Simulation summary

At the r2SCAN+D3(BJ)-ATM level, monoclinic Ge1 N4 Si1 Zn2 (Pc, monoclinic) shows an effective mass of electrons of 0.27 m_e.

According to r2SCAN, monoclinic palladium copper silicide (Pd<sub>8</sub>Cu<sub>2</sub>Si) (C2/m, monoclinic) has an electric field gradient (EFG) V<sub>zz</sub> at copper nuclei of 0.69 ×10²¹ V/m², a quadrupole asymmetry parameter for copper of 0.37, a magnitude of e²qQ/h at the Cu site of 3.67 MHz, a highest Cu NQR frequency of 1.88 MHz, an electric field gradient (EFG) V<sub>zz</sub> at silicon nuclei of 3.96 ×10²¹ V/m² and a quadrupole asymmetry parameter for silicon of 0.21.